First-principles data

Ag₂Al₁₃ (P1̄, no. 2) by r2SCAN -> number of 4d electrons per silver atom in filled states 9.7, centroid of the occupied Ag 4d PDOS (EF = 0) -6.06 eV, number of 3p electrons per aluminum atom in filled states 2.1, centroid of the occupied Al 3p PDOS (EF = 0) -4.48 eV